Simulation summary

AgAlCd$_{2}$Se$_{4}$ (Fmm2, no. 42); PBEsol (remark: doubtful: it relaxed to a cell whose proportions differ from the given one's by over 8%); calculated electronic band gap 0.71 eV
wurtzite GaN (P63mc), +1.5% shear strain between [0001] and [1-100]; LDA; calculated electronic band gap 1.98 eV [experimental value: unstrained GaN (2H, P63mc): band gap = 3.4 eV]
Cu$_{2}$CdSnTe$_{1.5}$S$_{2.5}$ (I$\bar{4}$2m, no. 121), chemically disordered alloy; HSE06; calculated electronic band gap 0.83 eV
PdPtZn$_{3}$ (Cmcm, no. 63); r2SCAN; calculated electronic band gap 0.00 eV
BeNNa (P6$_{3}$/mmc, no. 194); HSE06; calculated electronic band gap 2.28 eV
Ba2CaPbSe4 (P2/m); HSE06; calculated electronic band gap 2.65 eV
Ga$_{1.75}$V$_{0.25}$O$_{3}$ (R$\bar{3}$c, no. 167), chemically disordered alloy; HSE06; calculated electronic band gap 3.08 eV
CuF$_{4}$Sr (I4$_{1}$/a, no. 88); HSE06; calculated electronic band gap 5.36 eV
KS$_{5}$Se$_{4}$ (P$\bar{1}$, no. 2); r²SCAN+rVV10; calculated electronic band gap 1.31 eV
Bi$_{5}$InSr$_{8}$ (I$\bar{4}$, no. 82); r²SCAN+rVV10; calculated electronic band gap 0.00 eV
CaF$_{3}$H (Cmce, no. 64); HSE06; calculated electronic band gap 9.89 eV
Pt4Pd4Ga (I4/mmm); HSE06; calculated electronic band gap 0.00 eV
Ba$_{10}$Cl$_{4}$IN$_{5}$ (R$\bar{3}$m, no. 166); r²SCAN+rVV10; calculated electronic band gap 1.18 eV
Cu$_{4}$In$_{3}$LaO$_{8}$ (R$\bar{3}$m, no. 166); revM11; calculated electronic band gap 8.08 eV
rutile FeO$_{2}$; LDA (remark: not the ground state; doubtful); calculated electronic band gap 0.00 eV
AcK$_{2}$LaO$_{4}$ (P2/m, no. 10); HSE06; calculated electronic band gap 4.80 eV